{"formula": "VW3C4", "sg": "No. 187", "xc": "PBEsol", "cell volume V (Z = 1) [Å³]": 80.04}
{"formula": "ZnSn2SSe2", "sg": "No. 36", "xc": "r2SCAN", "cell volume V (Z = 4) [Å³]": 679.1}